Calculated properties

formula, space group, case, functional, shear modulus [GPa], Young's modulus [GPa]
TbAuIn, P-62m, -, DFT-PBE, 38.7, 101
rhombohedral NiTi3S6, R-3, -, DFT-PBE, 46.6, 115
hexagonal LuCo3B2, P6/mmm, -, DFT-PBE, 130.3, 325
tetragonal CrMnSn4, P4/nbm, -, DFT-r2SCAN, 36, 89
GdZnIn, P63mc, -, DFT-PBE, 44.8, 108
tetragonal SrMnGe, P4/nmm, -, DFT-r2SCAN, 35.8, 86
orthorhombic HoIr2B2, Fddd, -, DFT-PBE, 50.2, 139
cubic PaRu2Al, Fm-3m, -, DFT-r2SCAN, 39, 110
CsMn2P2, I4/mmm, -, r2SCAN+rVV10, 25.3, 61
ThOTe, P4/nmm, no spin, r2SCAN+rVV10, 54.5, 135
tetragonal ScNbIn2, P4/mmm, -, DFT-r2SCAN, 60, 151
trigonal KGd5S6, P-3m1, -, DFT-r2SCAN, 40, 101
Li3Ga4, P-4m2, -, DFT-r2SCAN, 42, 98
tetragonal NiRuAs, P4/nmm, -, DFT-PBE, 39, 109
Zr4Zn3Ga11, Pmmm, -, DFT-PBE, 37, 99
orthorhombic MoFeP, Pnma, -, DFT-r2SCAN, 154, 391